O5Sc2Zr (space group Pnma) by r2SCAN meta-GGA → modulus of rigidity (G) 47 GPa, elastic modulus (E) 124 GPa
SiTe2 (space group P21/c) by r2SCAN+rVV10 → second-order elastic constant C11 23.3 GPa, second-order elastic constant C12 11.1 GPa, second-order elastic constant C13 1.0 GPa, second-order elastic constant C22 19.9 GPa, second-order elastic constant C23 12.7 GPa, second-order elastic constant C33 47.4 GPa
AgCu2Sn4 (space group C2/m) by rev-vdW-DF2 → theoretical E_gap 0.0 eV
BiF7Kr (space group P2_1/c) by r2SCAN+rVV10 → V_zz(Bi) 23.1 ×10²¹ V/m², η_Q(Bi) 0.18, absolute value of the nuclear quadrupole coupling constant of bismuth 236 MHz, highest-frequency Bi NQR line 39.2 MHz, V_zz(Kr) 168 ×10²¹ V/m², η_Q(Kr) 0.01